First-principles data

r2SCAN meta-GGA gives SrScF5 (space group P-1) a density of 3.90 g/cc and an atomization energy per atom of 5.67 eV per atom.
r2SCAN meta-GGA gives AlLaNi2As2 (space group P-3m1) a density of 7.144 g/cc, a mean NN distance of 2.556 Å, a unit cell dimension a of 4.055 Å, a length of lattice vector c of 7.069 Å and an average distance from the Al site to its 12 nearest neighbors of 2.677 Å.
r²SCAN+rVV10 gives GeSi5C6 (space group P3m1) a density of 3.74 g/cc, an E_hull (compound itself excluded from the hull) of 65 meV/atom and an atomization energy per atom of 6.40 eV per atom.
r2SCAN meta-GGA gives MgCdSi2P4 (space group I-4) a density of 3.13 g/cc, an E_hull (compound itself excluded from the hull) of -2 meV/atom and an atomization energy per atom of 3.62 eV per atom.